1. GaOF [P2_1/c, No. 14]: r2SCAN minimum gallium–oxygen bond distance d_min 1.82 Å, minimum gallium–fluorine bond distance d_min 1.87 Å
2. RbPbNpO6 [Imma]: r2SCAN minimum neptunium–oxygen bond distance d_min 1.96 Å, minimum lead–oxygen bond distance d_min 2.07 Å, minimum rubidium–oxygen bond distance d_min 2.91 Å
3. GdPdIn [P-62m]: r2SCAN minimum palladium–indium bond distance d_min 2.77 Å, minimum gadolinium–palladium bond distance d_min 3.04 Å
4. Eu2MnSbO7 [Imma, No. 74]: r²SCAN+U minimum manganese–oxygen bond distance d_min 1.96 Å, minimum antimony–oxygen bond distance d_min 1.98 Å, minimum europium–oxygen bond distance d_min 2.23 Å
5. La2Co3NiAs4 [P-4m2, No. 115]: r2SCAN minimum cobalt–arsenic bond distance d_min 2.35 Å, minimum nickel–arsenic bond distance d_min 2.46 Å, minimum lanthanum–arsenic bond distance d_min 3.16 Å
6. La4Ir2In5 [P2/m, No. 10]: r2SCAN minimum lanthanum–iridium bond distance d_min 2.86 Å, minimum iridium–indium bond distance d_min 2.94 Å, NN In–In separation 3.01 Å
7. Rb2CeNb2O7 [Cmcm, No. 63]: r²SCAN+U minimum niobium–oxygen bond distance d_min 1.84 Å, minimum cerium–oxygen bond distance d_min 2.48 Å, minimum rubidium–oxygen bond distance d_min 2.81 Å
8. C10H14LiN5O3 [P-1, No. 2]: r²SCAN+rVV10 minimum carbon–hydrogen bond distance d_min 1.09 Å, minimum carbon–nitrogen bond distance d_min 1.16 Å, NN N–N separation 1.32 Å, minimum carbon–oxygen bond distance d_min 1.42 Å, minimum lithium–oxygen bond distance d_min 2.04 Å
9. LiGdPtSn [F-43m]: r2SCAN minimum gadolinium–platinum bond distance d_min 2.92 Å, minimum lithium–gadolinium bond distance d_min 2.92 Å, minimum lithium–tin bond distance d_min 2.92 Å
10. Sr2Ni5Ge4 [Fmmm]: r2SCAN minimum nickel–germanium bond distance d_min 2.35 Å, minimum strontium–germanium bond distance d_min 3.22 Å
11. Cr2NiRh6 [C2/m, No. 12]: r2SCAN minimum chromium–rhodium bond distance d_min 2.58 Å, minimum nickel–rhodium bond distance d_min 2.62 Å, NN Rh–Rh separation 2.64 Å
12. NH4LiBeF4 [Pna2_1, No. 33]: r2SCAN minimum nitrogen–hydrogen bond distance d_min 1.02 Å, minimum beryllium–fluorine bond distance d_min 1.53 Å, minimum lithium–fluorine bond distance d_min 1.81 Å